Computed values

orthorhombic MoCrCo (Imma, #74) / r²SCAN / relative change in magnetic moment per unit volumetric strain, (dM/M)/(dV/V) 7.77 / bulk modulus 222 GPa
orthorhombic Zr8FeIr3 (C222, #21) / r²SCAN / relative change in magnetic moment per unit volumetric strain, (dM/M)/(dV/V) 3.42
Ti3Bi (P21/m) / r²SCAN / relative change in magnetic moment per unit volumetric strain, (dM/M)/(dV/V) 2.16 / bulk modulus 99.8 GPa
tetragonal BiMnRhO6 (P42nm, #102) / r²SCAN+U / relative change in magnetic moment per unit volumetric strain, (dM/M)/(dV/V) 2.38 / bulk modulus 162 GPa
monoclinic NaCu2(SeO4)2(OH)2 (C2/m, #12) / r²SCAN / relative change in magnetic moment per unit volumetric strain, (dM/M)/(dV/V) -0.07 / bulk modulus 47.0 GPa
monoclinic Sc5Mg (Cm, #8) / r²SCAN / relative change in magnetic moment per unit volumetric strain, (dM/M)/(dV/V) 0.57 / bulk modulus 52.9 GPa
tetragonal MoFeRhPt (I-4m2, #119) / r²SCAN / relative change in magnetic moment per unit volumetric strain, (dM/M)/(dV/V) 1.16 / bulk modulus 250 GPa
hexagonal Nd3Ni13B2 (P6/mmm, #191) / r²SCAN (remark: 4f moments left out) / relative change in magnetic moment per unit volumetric strain, (dM/M)/(dV/V) 2.17 / bulk modulus 159 GPa
monoclinic Sc3Co2Ga4 (C2/m, #12) / r²SCAN / relative change in magnetic moment per unit volumetric strain, (dM/M)/(dV/V) 1.78 / bulk modulus 89.8 GPa
tetragonal YFe2Ge2 (I4/mmm, #139) / r²SCAN / relative change in magnetic moment per unit volumetric strain, (dM/M)/(dV/V) 0.64 / bulk modulus 112 GPa
monoclinic Y4MgFe (C2/m, #12) / r²SCAN / relative change in magnetic moment per unit volumetric strain, (dM/M)/(dV/V) 0.81 / bulk modulus 41.3 GPa
Sc3Mg2 (P4/mmm) / r²SCAN / relative change in magnetic moment per unit volumetric strain, (dM/M)/(dV/V) 0.41 / bulk modulus 52.6 GPa
V6CrAl (Pm-3) / r²SCAN / relative change in magnetic moment per unit volumetric strain, (dM/M)/(dV/V) 5.02 / bulk modulus 167 GPa
rhombohedral FeTi3(PO4)6 (R3, #146) / r²SCAN+U / relative change in magnetic moment per unit volumetric strain, (dM/M)/(dV/V) 0.07 / bulk modulus 42.6 GPa
orthorhombic MoMnAs2 (Pmn21, #31) / r²SCAN / relative change in magnetic moment per unit volumetric strain, (dM/M)/(dV/V) 1.06 / bulk modulus 118 GPa
Sc5Te (Cm) / r²SCAN / relative change in magnetic moment per unit volumetric strain, (dM/M)/(dV/V) 4.08 / bulk modulus 58.9 GPa